| crystal | space group | case | theory | remark | surface electron affinity [eV] | observed |
|---|---|---|---|---|---|---|
| indium niobate (001) surface | C2/m | top layer O, then O and InO, from the bulk band edges | HSE06 | - | 2.57 | - |
| Ga2AlNP2 | I-4m2 | (100) surface, 7.3 Å film | AM05 | - | 4.28 | - |
| Rb3Mn2Cl7 (101) surface | I4/mmm | top layer half a layer of Rb, then Cl, Rb and Cl, from the bulk band edges | r2SCAN+U+rVV10 | - | 1.30 | - |
| C6H8KN5O2 (100) surface | C2/c | top layer H, then H and H, from the bulk band edges | HSE06 | - | 1.58 | - |
| tin disulfide | R-3m | two-dimensional crystal, 1L nanosheet | r2SCAN+rVV10 | - | 5.15 | SnS2 (P-3m1): surface electron affinity 4.24 eV |
| SrRuF6 (10-1) surface | P-1 | top layer F, then F and F, from the bulk band edges | HSE06 | - | 5.81 | - |
| Ca4As2S | I-42d | (001) surface, ending in half a plane of S over 2 Ca, from the bulk band edges | r2SCAN | - | 1.79 | - |
| rhombohedral lanthanum gallate (11-20) surface | - | top layer 2 O, then O, from the bulk band edges | r2SCAN | - | 2.24 | - |
| La5Nb2O12 (100) surface | C2/m | top layer 2 La, then 4 O, from the bulk band edges | r2SCAN | The ionisation energy lies outside the usual range, so it may be wrong | 0.63 | - |
| scandium(III) sulfide (010) surface | Fddd | top layer Sc2S3, then Sc2S3, from the bulk band edges | r2SCAN | - | 4.45 | - |
| Y3Cu3Sb4 (110) surface | I-43d | top layer half a layer of Sb, then YCu, from the bulk band edges | HSE06 | - | 4.30 | - |
| La4N2Se3 (110) surface | C2/c | top layer Se, then La, from the bulk band edges | HSE06 | - | 2.97 | - |
| antifluorite rubidium sulfide (110) surface | Fm-3m | top layer Rb2S, then Rb2S, from the bulk band edges | HSE06 | - | 1.03 | - |
| ordered BeGeAs1.5P0.5 (11-1) surface | C2 | top layer GeAs, then BeAs, from the bulk band edges | HSE06 | - | 4.14 | - |
| beryllium oxide (110) surface | F-43m | 10.8 Å thick film | rMGGAC | - | 0.82 | BeO (P63mc): surface electron affinity 1.5 eV |
| barium antimonate (0001) surface | P-31m | top layer half a layer of Ba, then 3 O, from the bulk band edges | HSE06 | - | 0.78 | - |